- orthorhombic Ba3ThSe7 (barium thorium selenide) (Imm2): phonons at Γ and the response to a field (r2SCAN+rVV10) static dielectric constant εs (AMSET input) 12.0, effective polar-optical-phonon (POP) energy 21 meV
- Ge7Si9 (P1): DFT-r2SCAN single-crystal elastic constant C11 179 GPa, single-crystal elastic constant C12 25.5 GPa, single-crystal elastic constant C13 53.7 GPa, single-crystal elastic constant C22 179 GPa, single-crystal elastic constant C23 53.6 GPa, single-crystal elastic constant C33 150 GPa
- Sr3FeSbO7 (I4mm): DFT-HSE06 calculated E_gap 2.5 eV
- tetragonal MgGa2S4 (magnesium thiogallate) (P-42m): DFT-r2SCAN single-crystal elastic constant C11 77.0 GPa, single-crystal elastic constant C12 55.6 GPa, single-crystal elastic constant C13 33.0 GPa, single-crystal elastic constant C33 68.6 GPa, single-crystal elastic constant C44 29.3 GPa, single-crystal elastic constant C66 54.0 GPa
- amorphous As31Sb26S25Se18: r2SCAN+rVV10 (remark: a learned potential made the glass) harmonic cV at 100 K 0.218 J g⁻¹ K⁻¹, harmonic cV at 150 K 0.263 J g⁻¹ K⁻¹, harmonic cV at 200 K 0.286 J g⁻¹ K⁻¹, harmonic cV at 250 K 0.298 J g⁻¹ K⁻¹, harmonic cV at room temperature 0.305 J g⁻¹ K⁻¹, harmonic cV at 400 K 0.313 J g⁻¹ K⁻¹
- monoclinic Ni2Nb8O15 (nickel niobium oxide) (C2/c): DFT-r2SCAN net magnetic moment μ 0.0 μ_B/atom
- selenium replacing silicon at the interface between MoSi2(001) and Si(110), 1.59×10¹⁴ per cm²: DFT-HSE06 (remark: an idealized interface; the same calculation in r2SCAN failed its lab check) Schottky barrier height for electrons, φBn 0.58 eV, ΦBp 0.57 eV
- rhombohedral ordered Ga0.25Al1.75O3 (R-3), Ga-site vacancy: r2SCAN with HSE06 band edges ZPL position for electron capture by a center of charge -2 4.04 eV, Franck-Condon shift dFC for capture of an electron by a center of charge -2 1.48 eV, average phonon energy ⟨ħω⟩ for electron trapping at a defect of charge -2 81 meV, lower bound on the Huang–Rhys factor S for electron capture in charge state -2 18.3, classical ΔEb for nonradiative electron capture at charge -2 1.11 eV, free-to-bound emission peak (radiative electron capture, initial q = -2) 2.56 eV
- triclinic NiGaO3 (nickel gallium oxide) (P-1): r2SCAN+U (remark: Some of its fitted couplings may be false, so none of these values can be relied on) AFM–PM transition temperature TN 27 K, TMF 37 K, paramagnetic Curie–Weiss temperature 15 K, energy span of the magnon dispersion 27 meV, maximum magnon velocity 4.7 km s⁻¹, magnon velocity (minimum) 2.3 km s⁻¹
- CuAuSb (P4/nmm): DFT-r2SCAN ρλ product along the least favorable axis 10.9 ×10⁻¹⁶ Ω m²
- monoclinic Ta4Mo3 intermetallic (C2/m), (1 0 0) facet, 10.1 Å film: DFT-r2SCAN average nearest-neighbor distance 2.703 Å, distance between the top and bottom atomic planes of the slab 8.999 Å, minimum distance between any two atoms 2.634 Å
- monoclinic KLiPO3F·H2O (P2_1/c), at 300 K: DFT-r2SCAN κ_lat 1.1 W m-1 K-1, isotopically pure lattice thermal conductivity 1.1 W m-1 K-1, lattice thermal conductivity at a crystallite size of 100 nm 1.1 W m-1 K-1, thermal diffusivity α (lattice only) 0.52 mm²/s, heat capacity at constant volume (Cv) 2.21 MJ/(m³ K)